Calculated properties

When olivine-type Mg2GeSe4 is calculated with r²SCAN, the unit cell volume (Z = 4) is 670.3 Å³ and the volume per atom is 23.94 Å³. We ran r2SCAN+D3(BJ) on PN2F5 (space group P1) (remark: doubtful) and found that its unit cell volume is 126.9 Å³ and its number of formula units Z is 1. When NaScSSe (space group P3m1) is calculated with PET-OMat-S (machine-learned potential), the unit cell volume (4 atoms) is 96.97 Å³. We ran MACE-MPA-0+D3(BJ) (machine-learned potential) on ThOsH6 (space group R-3m) and found that its unit cell volume (hexagonal axes) is 202.6 Å³, its number of atoms in the cell is 24 and its volume per atom is 8.442 Å³. When BaAg2GeS4 (space group Ama2) is calculated with r2SCAN+rVV10, the unit cell volume (32 atoms) is 771.5 Å³. When lead zirconium oxide (space group R-3c) is calculated with HSE06, the unit cell volume (hexagonal axes, Z = 6) is 422.4 Å³. When PtAg3Au4 intermetallic (space group Immm) is calculated with r²SCAN, the unit cell volume is 276.5 Å³ and the number of formula units Z is 2. We ran r²SCAN on Ba2TlTaO6 (space group Fm-3m) and found that its unit cell volume is 599.3 Å³, its number of atoms in the cell is 40 and its volume per atom is 14.98 Å³. When IrTeBr (space group P213) is calculated with optB86b-vdW, the unit cell volume (12 atoms) is 269.6 Å³ and the volume per atom is 22.47 Å³. When Cr7Ge (space group P4/mmm) is calculated with r²SCAN, the unit cell volume is 119.4 Å³ and the number of atoms in the cell is 8. We ran MACE-MPA-0 (machine-learned potential) on Y2Al3N5 (yttrium aluminum nitride) (space group R-3m) and found that its unit cell volume (hexagonal axes) is 327.2 Å³ and its number of atoms in the cell is 30. We ran r²SCAN on TbMn2Ge2 (terbium manganese germanide) (space group I4/mmm) and found that its unit cell volume is 181.3 Å³, its number of formula units Z is 2 and its volume per atom is 18.13 Å³. We ran PET-OMat-S (machine-learned potential) on Cr3SiP (space group P-421m) and found that its unit cell volume (Z = 2) is 137.3 Å³. When stannic selenide (space group Pnma) is calculated with r²SCAN, the unit cell volume is 981.4 Å³ and the number of atoms in the cell is 36. We ran PBEsol on Ta2Nb4S15 (tantalum niobium sulfide) (space group Cm) and found that its unit cell volume is 941.2 Å³ and its number of atoms in the cell is 42. When chalcopyrite copper thiogallate is calculated with PET-OMAD-S (machine-learned potential), the unit cell volume (Z = 4) is 292.3 Å³.